Simulation summary

Q: What does DFT (r2SCAN) give for Sc6Pd5Ag (Immm)?
A: The stiffness matrix element C11 is 168 GPa, the stiffness matrix element C12 is 94.9 GPa, the stiffness matrix element C13 is 83.5 GPa, the stiffness matrix element C22 is 156 GPa, the stiffness matrix element C23 is 95.5 GPa and the stiffness matrix element C33 is 169 GPa.

Q: What does r²SCAN+rVV10 give for C5H9LiO2 (P2_1/c)?
A: The stiffness matrix element C11 is 24.0 GPa, the stiffness matrix element C12 is 9.5 GPa, the stiffness matrix element C13 is 10.5 GPa, the stiffness matrix element C22 is 25.7 GPa, the stiffness matrix element C23 is 8.4 GPa and the stiffness matrix element C33 is 15.4 GPa.

Task: estimate the DFT (r2SCAN) result for Ca2PtGeSi2 (Fmmm).
Answer: stiffness matrix element C44 33.7 GPa, stiffness matrix element C55 63.5 GPa and stiffness matrix element C66 33.3 GPa

Q: What does DFT (r2SCAN) give for AgNbWO6 (P-31c)?
A: The stiffness matrix element C11 is 221 GPa, the stiffness matrix element C12 is 149 GPa, the stiffness matrix element C13 is 35.9 GPa, the stiffness matrix element C33 is 65.5 GPa, the stiffness matrix element C44 is 13.9 GPa and the stiffness matrix element C15 is 1.5 GPa.

Q: What does DFT (r2SCAN) give for manganese rhodium selenide (Mn3Rh2Se8) (C2/m)?
A: The stiffness matrix element C11 is 114 GPa, the stiffness matrix element C12 is 36.3 GPa, the stiffness matrix element C13 is 20.7 GPa, the stiffness matrix element C22 is 117 GPa, the stiffness matrix element C23 is 23.4 GPa and the stiffness matrix element C33 is 49.2 GPa.

Task: estimate the DFT (r2SCAN) result for yttrium copper tin sulfide (YCuSnS3) (Ama2).
Answer: stiffness matrix element C44 28.2 GPa, stiffness matrix element C55 28.4 GPa and stiffness matrix element C66 10.0 GPa

Task: estimate the DFT (r2SCAN) result for the Ti-In-Sn compound Ti5In2Sn (I4/mmm).
Answer: stiffness matrix element C11 155 GPa, stiffness matrix element C12 96.8 GPa, stiffness matrix element C13 71.4 GPa, stiffness matrix element C33 162 GPa, stiffness matrix element C44 86.0 GPa and stiffness matrix element C66 94.0 GPa

Task: estimate the r²SCAN+U result for lithium iron tungsten oxide (LiFeW2O8) (C2/c).
Answer: stiffness matrix element C44 73.9 GPa, stiffness matrix element C55 71.9 GPa, stiffness matrix element C66 42.0 GPa, stiffness matrix element C15 8.5 GPa, stiffness matrix element C25 3.7 GPa and stiffness matrix element C35 13.3 GPa